γ′-trinickel aluminide [No. 221] by DFT (LDA) → cell volume 42.00 Å³, number of formula units Z 1, volume per atom 10.50 Å³